## orthorhombic Ba4Pt4Zn3Cd (#44)
PET-MAD-S 1.6 (machine-learned potential) results
transverse speed of sound in a polycrystal: 1.483 km/s
elastic Debye temperature: 166.3 K

## trigonal Mg2CdHf3N6 (#157)
SevenNet-l3i5 (machine-learned potential) results
transverse speed of sound in a polycrystal: 2.567 km/s
elastic Debye temperature: 365.4 K